Q: What does r²SCAN+rVV10 give for InMgBr$_3$ [#62]?
A: The magnetic moment is 0.00 μB per formula unit.

Task: estimate the DFT-r2SCAN result for PdPo [P63/mmc].
Answer: M$_{tot}$ 0.00 μB per formula unit

Task: estimate the DFT-r2SCAN result for BeNb$_2$ [#140].
Answer: magnetic moment per formula unit 0.00 μB

Task: estimate the DFT-PBE result for NbCsF$_6$ [#160].
Answer: total spin moment 0.00 μB/formula unit

Q: What does r²SCAN+rVV10 give for BiTlCs$_2$Sb$_2$ [#8]?
A: The net moment per formula unit is 0.00 μB.

Task: estimate the DFT-r2SCAN result for Ga$_5$Ti$_2$ [#127].
Answer: net magnetic moment 0.00 μB per formula unit

Q: What does HSE03 give for Eu3ScPt4 [P4/mmm, tetragonal] (remark: another spin order may be lower)?
A: The net magnetisation per formula unit is 21.17 μ_B.

Task: estimate the r²SCAN+U result for V2Mo2O11 [C2/c].
Answer: magnetic moment 0.00 μB/formula unit

Q: What does DFT-r2SCAN give for chalcopyrite GaCuTe$_2$?
A: The magnetic moment per formula unit is 0.00 μB.

Q: What does DFT-r2SCAN give for YFeSi [Pnma]?
A: The net moment is 0.00 μB/formula unit.

Q: What does DFT-r2SCAN give for Ga$_2$B$_3$P$_5$O$_{20}$ [#5]?
A: The magnetic moment is 0.00 μB per formula unit.

Q: What does PBEsol+U give for ZrGd$_3$O [#115]?
A: The net moment per formula unit is 0.00 μB.

Q: What does revPBE give for Mn$_2$Nb [#194] (remark: in its own antiferromagnetic order)?
A: The net moment is 0.00 μB/formula unit.

Task: estimate the DFT-r2SCAN result for MgLi$_2$Si [#166].
Answer: net magnetic moment 0.00 μB/formula unit

Task: estimate the DFT-r2SCAN result for Ru$_2$Mn$_3$Si$_3$ [#193].
Answer: net magnetisation per formula unit 0.00 μ_B

Task: estimate the DFT-r2SCAN result for Sr$_2$BaBr$_5$Cl [#38].
Answer: magnetic moment 0.00 μB per formula unit